InSc2Ge2 in #127 was studied in r²SCAN, where its principal component of the electric field gradient at the scandium site equals 2.31 ×10²¹ V/m², its Sc quadrupolar asymmetry parameter ηQ equals 0.06, its size of the Sc NMR quadrupolar coupling CQ equals 12.3 MHz, its highest-frequency Sc NQR line equals 2.63 MHz, its principal component of the electric field gradient at the indium site equals -5.11 ×10²¹ V/m² and its In quadrupolar asymmetry parameter ηQ equals 0.00. CrHf3C3 in #8 was studied in r²SCAN, where its max. atomic moment equals 2.09 μB, its magnetization equals 0.25 T, its magnitude of the spin polarisation P at the Fermi energy equals 75 % and its energy by which FM order is favored over the best competing order equals 39 meV per magnetic atom. Within r²SCAN, Ga8Pd2Ni3 in #65 is found to have a worst-axis resistivity scaling figure of merit ρ0 × λ of 13.1 ×10⁻¹⁶ Ω m². Y2NbRh3 in R-3m was studied in r²SCAN, where its reflectance at 450 nm equals 53 %, its reflectance at 550 nm equals 55 %, its reflectance at 633 nm equals 56 % and its reflectance at 650 nm equals 56 %. Experimentally, Cu3SbS4 (I-42m) has a band gap of 0.74 eV (famatinite, 298 K). Within HSE06, famatinite (Cu3SbS4) is found to have a theoretical minimum direct energy gap of 0.43 eV and a bandgap calculated with spin–orbit coupling (SOC) of 0.42 eV. CuCdBa2 in #160 (fixed Ba2AgCu cell) was studied in HISS, where its theoretical band gap Eg equals 0.00 eV. Within r2SCAN+rVV10, ZnFe2MnN in #123 (+2% (110) biaxial strain) is found to have a D(E) averaged from about 0.2 eV below to about 0.2 eV above EF of 0.450 states/eV per atom, a spin polarisation in the vicinity of the Fermi level of -66.44 %, a maximum atom-resolved spin moment of 3.273 μB, an E_strained − E_unstrained of 8.506 meV atom⁻¹ and a mean biaxial stress (tension positive) of 5.784 GPa. Within r2SCAN and r2SCAN+rVV10, Ga2BaGeSe6 in #1 is found to have a largest linear electro-optic coefficient of 6.02 pm/V, a maximum n³r of 101 pm/V and a maximum electro-optic figure of merit n³r/ε (ε along the field) of 7.13 pm/V. Within r2SCAN+rVV10, a-As9Se91 (remark: a learned potential made the glass) is found to have a material density of 4.245 g/cc, a Young's modulus of elasticity of 12.336 GPa, an average coordination number of 2.096, an average bond length of 2.375 Å and a formation energy E_f of 0.062 eV/atom. Within GGA-PBEsol, Al2SiTe in I-42d is found to have an elastic modulus C13 of 42.94 GPa, an elastic modulus C33 of 86.50 GPa, an elastic modulus C44 of 36.65 GPa, a Poisson's ratio (Hill) of 0.281, a longitudinal sound velocity vl (polycrystalline) of 5.363 km/s and a polycrystalline transverse sound velocity of 2.959 km/s. HgCd5SSe5 in #156 was studied in HSE06, where its theoretical band gap Eg equals 1.20 eV. Al2Ba3As4 in #62 was studied in r2SCAN+rVV10, where its average Bader volume of Ba equals 28.4 Å3, its average Bader volume of Al equals 7.7 Å3 and its average Bader volume of As equals 40.0 Å3.